Simulation summary

We ran HSE06 on CsZnSb [P63/mmc, no. 194] and found that its unit cell volume (Z = 2) is 222.2 Å³.
When Fe6Al3V2Si [Cmmm, no. 65] is calculated with r²SCAN, the unit cell volume is 267.6 Å³ and the number of formula units Z is 2.
We ran r²SCAN on PuHO [P4/nmm, no. 129] and found that its unit-cell volume is 84.36 Å³, its number of atoms in the cell is 6 and its volume per atom is 14.06 Å³.
We ran r2SCAN+D3(BJ) on Nb3Mo13 [Amm2, no. 38] and found that its unit cell volume (Z = 2) is 505.9 Å³.
We ran r²SCAN on SrPt2Be2 [Fddd, no. 70] and found that its conventional cell volume (40 atoms) is 697.2 Å³ and its volume per atom is 17.43 Å³.
When Tl2Hg3S4 [C2/c, no. 15] is calculated with r2SCAN+rVV10, the cell volume V (36 atoms) is 915.8 Å³.
When rock-salt potassium bromide is calculated with PBEsol, the unit cell volume (Z = 4) is 281.8 Å³ and the volume per atom is 35.23 Å³.
When HgMnSe2 [R-3m, no. 166] is calculated with r2SCAN+rVV10, the unit cell volume (hexagonal axes, Z = 3) is 276.5 Å³.